{"compound": "fcc Au", "method": "DFT-PBEsol", "DOS near E_F (about ±0.2 eV) [states/eV per atom]": 0.284, "Fermi velocity averaged over the Fermi surface [10⁵ m/s]": 13.35, "T_m [K]": 1080, "experimental value": "melting point 1336 K (99.9% Au)"}
{"compound": "C5VW4", "space_group": "#166", "method": "DFT (r2SCAN)", "shear modulus of elasticity [GPa]": 244, "E-modulus [GPa]": 601}
{"compound": "Rb2LiScCl6", "space_group": "Fm-3m", "method": "DFT (r2SCAN)", "density [g/cm3]": 2.81, "energy relative to competing phases [meV per atom]": -13, "cohesive energy [eV/atom]": 3.85}
{"compound": "Ta2Se", "space_group": "P4/nmm", "method": "DFT (r2SCAN)", "formation energy per atom [eV/atom]": -0.53}
{"compound": "Ga2AlP3", "space_group": "R3", "method": "HSE06@PBE", "calculated E_g [eV]": 2.24}
{"compound": "KO2Y", "space_group": "#166", "system": "temperature: 300, grain: 20", "method": "Boltzmann equation in PET-MAD, on a structure that the potential relaxed and DFT didn't", "relative coherence contribution to the lattice thermal conductivity at room temperature (BTE, machine-learned potential) [%]": 3, "4ph share of the total scattering rate of heat-carrying phonons at room temperature (phonon BTE with an ML potential) [%]": 13, "MLIP-BTE mean free path Λ_50 at 50% thermal conductivity accumulation at room temperature [nm]": 12.2, "average lattice thermal conductivity at room temperature for a grain size of 20 nm (BTE, machine-learning potential) [W/mK]": 3.96}
{"compound": "Li3NiMoO5", "space_group": "P-1", "method": "DFT (r2SCAN)", "formation energy per atom [eV/atom]": -2.03}
{"compound": "B2O3", "space_group": "I-42d", "method": "hybrid DFT (HSE06)", "formation energy per atom [eV/atom]": -2.46, "experimental value": "B2O3 (α (hexagonal), P3121): formation enthalpy -1272.8 kJ/mol (single crystal)"}